Calculated properties

According to r2SCAN+rVV10, the cesium cobalt sulfide CsCoS₂ (space group C2/m) has an energy above hull (E_hull) of 14 meV per atom, an energy of cohesion of 3.84 eV/atom and a volumetric mass density of 3.89 g/cc.

At the DFT-r2SCAN level, CdGa₄As₄Se (space group R3m) shows a shear modulus of 38.3 GPa, a Young's modulus of elasticity of 96.5 GPa, a Poisson's ratio σ of 0.26, a volumetric mass density of 5.37 g/cc, an incompressibility K of 67.1 GPa and an elastic anisotropy (universal index) of 0.56.